Simulation summary

F6 Ga1 In1 Sn1 [No. 143]
functional: rev-vdW-DF2
heat of formation: -2.4 eV atom⁻¹

Au1 Ca1 In1 Mg1 [No. 12]
functional: DFT-r2SCAN
heat of formation: -0.6 eV atom⁻¹

Bi2 Mn1 Sc6 [No. 189]
functional: DFT-r2SCAN
heat of formation: -0.5 eV atom⁻¹

ordered Sr₀.₅Ca₀.₅O [No. 164]
functional: r2SCAN+rVV10
remark: doubtful: it includes the strain energy of another functional's geometry
heat of formation: -3.0 eV atom⁻¹